Simulation summary

r²SCAN predicts that RbScMo₂O₈ in P3̄m1 has a unit cell volume of 220.9 Å³ and a number of formula units Z of 1.
GGA-PBEsol predicts that GaAlO₃ in Pm3̄m has a unit cell volume (Z = 1) of 48.08 Å³.
GGA-PBE gives ordered CaW₀.₅Mo₀.₅O₄ in C2 a unit cell volume (24 atoms) of 342.5 Å³ and a volume per atom of 14.27 Å³.
GGA-PBEsol predicts that Heusler ZrNi₂Al has a unit cell volume of 222.2 Å³, a number of atoms in the cell of 16 and a volume per atom of 13.89 Å³.
r²SCAN+U+rVV10 gives KAgNiCl₆ in P312 a unit cell volume (Z = 1) of 236.0 Å³.
r²SCAN+rVV10 gives K₂Sn₂O₃ in Pmmn a unit cell volume of 285.5 Å³ and a number of atoms in the cell of 14.
MACE-MPA-0 (machine-learned potential) predicts that BaZnNiGa in R3m has a unit cell volume (hexagonal axes, Z = 3) of 286.3 Å³ and a volume per atom of 23.85 Å³.
HSE predicts that CsHSe in P2₁/m has a unit cell volume of 211.1 Å³ and a number of formula units Z of 2.
r²SCAN+rVV10 predicts that CaSc₂HfTe₆ in P3̄1m has a unit cell volume (Z = 2) of 621.0 Å³.
r²SCAN predicts that YAu5 in P-62m has a unit cell volume of 114.4 Å³ and a number of atoms in the cell of 6.
PET-OMAD-S (machine-learned potential) gives CuTi₂Sb₃ in P4̄m2 a unit cell volume of 114.9 Å³ and a number of formula units Z of 1.
PET-OMAD-S (machine-learned potential) gives TiSiC₂ in Cm a unit cell volume of 651.0 Å³ and a number of formula units Z of 14.